Compound; Symmetry; Functional; Result
orthorhombic SrMn2H6; Imma, no. 74; r2SCAN; "unit cell volume 367.6 Å³; number of atoms in the cell 36"
monoclinic C10H10F6IN2P; C2/m, no. 12; r2SCAN+rVV10+SOC; "unit cell volume 693.8 Å³; number of formula units Z 2"